{"formula": "Al4PAs3", "sg": "No. 38", "xc": "SevenNet-l3i5 (machine-learned potential)", "unit-cell volume [Å³]": 363.5, "number of formula units Z": 2, "volume per atom [Å³]": 22.72}
{"formula": "C6H17AsN2O5", "sg": "No. 2", "xc": "rVV10", "remark": "doubtful: the cell isn't fully relaxed", "cell volume [Å³]": 512.2, "number of formula units Z": 2}
{"formula": "MoSi2-type Hf2Cu", "sg": "I4/mmm", "xc": "DFT-HSE06", "volume of the conventional unit cell [Å³]": 114.0, "number of atoms in the cell": 6}
{"formula": "lonsdaleite germanium", "xc": "DFT-PBE", "volume of the conventional unit cell (4 atoms) [Å³]": 96.16}
{"formula": "Cs2KI3", "sg": "No. 164", "xc": "PET-MAD-S 1.6 (machine-learned potential)", "conventional cell volume [Å³]": 320.2, "number of atoms in the cell": 6}
{"formula": "Nb5Ge", "sg": "No. 10", "xc": "vdW-DF2", "cell volume V (6 atoms) [Å³]": 112.5, "volume per atom [Å³]": 18.75}
{"formula": "CdInGaS4", "sg": "Ama2", "xc": "PET-MAD-S 1.6 (machine-learned potential)", "unit cell volume [Å³]": 694.3, "number of formula units Z": 4}
{"formula": "AgCu6Ge", "sg": "No. 187", "xc": "DFT (LDA)", "cell volume (Z = 1) [Å³]": 96.64}
{"formula": "orthorhombic iron tetraboride", "xc": "DFT-PBE", "volume of the unit cell (10 atoms) [Å³]": 72.08, "volume per atom [Å³]": 7.208}
{"formula": "zinc blende vanadium(III) nitride", "sg": "No. 216", "xc": "DFT-PBEsol", "remark": "not the ground state", "unit-cell volume (8 atoms) [Å³]": 84.81}
{"formula": "CsKCd2As2", "sg": "No. 156", "xc": "DFT-r2SCAN", "unit cell volume [Å³]": 214.3, "number of formula units Z": 1}
{"formula": "Al2NP", "sg": "P3m1", "xc": "MACE-MPA-0 (machine-learned potential)", "cell volume [Å³]": 60.80, "number of atoms in the cell": 4}
{"formula": "Ge2C3", "sg": "R3m", "xc": "GFN1-xTB (tight binding)", "unit cell volume (hexagonal axes) [Å³]": 342.2, "number of formula units Z": 6}
{"formula": "PdTaNbS4Se2", "sg": "Cm", "xc": "rVV10", "unit cell volume (18 atoms) [Å³]": 376.7}
{"formula": "Al3PAs2", "sg": "I-4m2", "xc": "DFT-PBEsol", "conventional cell volume (12 atoms) [Å³]": 264.8}
{"formula": "In3Al2N4Sb", "sg": "No. 160", "xc": "DFT-PBEsol", "unit-cell volume (hexagonal axes, 30 atoms) [Å³]": 482.8, "volume per atom [Å³]": 16.09}
{"formula": "LaRh2SnP", "sg": "No. 129", "xc": "DFT-r2SCAN", "volume of the conventional unit cell [Å³]": 189.3, "number of atoms in the cell": 10}
{"formula": "Sc2InAlC", "sg": "P4/mmm", "xc": "DFT (LDA)", "volume of the conventional unit cell [Å³]": 80.49, "number of formula units Z": 1, "volume per atom [Å³]": 16.10}
{"formula": "Sr4CuAuAs2", "sg": "No. 123", "xc": "DFT-HSE06", "unit-cell volume [Å³]": 219.5, "number of atoms in the cell": 8}
{"formula": "Rh2Pd3Pt3", "sg": "No. 21", "xc": "DFT-HSE06", "cell volume V [Å³]": 233.2, "number of formula units Z": 2}
{"formula": "VWIrNi", "sg": "Pmmm", "xc": "PET-OMat-S (machine-learned potential)", "volume of the unit cell (Z = 1) [Å³]": 54.32}
{"formula": "NaSrSbF6", "sg": "No. 143", "xc": "DFT-r2SCAN", "cell volume (9 atoms) [Å³]": 125.1}
{"formula": "antifluorite dimagnesium stannide", "sg": "No. 225", "xc": "r2SCANh", "unit cell volume [Å³]": 307.4, "number of formula units Z": 4}
{"formula": "SbBr3", "sg": "P63", "xc": "DFT-PBEsol", "volume of the conventional unit cell (Z = 2) [Å³]": 272.0}